Simulation summary

SOGGA predicts that intermetallic Mg₂ZnAl [P4mm] has a unit-cell volume (4 atoms) of 73.18 Å³. r²SCAN predicts that AlCrO3 [R32] has a conventional cell volume (hexagonal axes, Z = 6) of 272.4 Å³.